First-principles data

Bi2TeSe2 (space group R3m) was studied in HSE06+D3, where its unit cell volume (hexagonal axes, 15 atoms) equals 431.7 Å³.
Within HSE06 hybrid DFT, La₄H₃F₉ (space group Cm) is found to have a unit-cell volume (Z = 2) of 434.2 Å³.
Mg₈V₅O₁₆ (space group C2/m) was studied in r²SCAN+U, where its volume of the unit cell (58 atoms) equals 581.2 Å³ and its volume per atom equals 10.02 Å³.
Mg3ZnTe4 (space group P-43m) was studied in r2SCAN meta-GGA, where its volume of the conventional unit cell equals 259.7 Å³ and its number of formula units Z equals 1.
Within r²SCAN+SOC, La₃Tl₃S₃Te₂Se (space group Cm) is found to have a volume of the unit cell (Z = 2) of 788.1 Å³.
InBP₂ (space group R3m) was studied in PET-OMAD-S (machine-learned potential), where its cell volume V (hexagonal axes) equals 212.8 Å³ and its number of atoms in the cell equals 12.
Ti₂TaCr (space group P4/mmm) was studied in MACE-MPA-0 (machine-learned potential), where its cell volume (Z = 1) equals 62.46 Å³.
WRe₂Ni₉ (space group P6₃/mmc) was studied in r2SCAN meta-GGA, where its volume of the unit cell equals 276.5 Å³ and its number of formula units Z equals 2.
AgAuSrO₂ (space group C2/c) was studied in DFT-LDA, where its cell volume (20 atoms) equals 324.2 Å³ and its volume per atom equals 16.21 Å³.
Within PET-OMat-S (machine-learned potential), Ru3Ni (space group P-6m2) is found to have a unit cell volume (Z = 1) of 52.69 Å³.
NiCu₂Al₃ (space group Fmm2) was studied in DFT (PBEsol), where its unit-cell volume equals 337.1 Å³ and its number of formula units Z equals 4.
Within r2SCAN meta-GGA, LiBa₃LuSi₂N₆ (space group Cc) is found to have a volume of the unit cell of 866.8 Å³ and a number of formula units Z of 4.
B2Al2NP3 (space group C2) was studied in HSE06 hybrid DFT, where its unit-cell volume equals 211.5 Å³ and its number of atoms in the cell equals 16.
Within HSE06 hybrid DFT, BaCa₂Mg (space group P4mm) is found to have a unit cell volume of 172.9 Å³ and a number of formula units Z of 1.
Pd6Si2Ge (space group P-6) was studied in PET-OMAD-S (machine-learned potential), where its cell volume V equals 127.4 Å³ and its number of formula units Z equals 1.
Within r2SCAN meta-GGA, MnRhPdGa (space group I-4m2) is found to have a cell volume of 112.6 Å³ and a number of formula units Z of 2.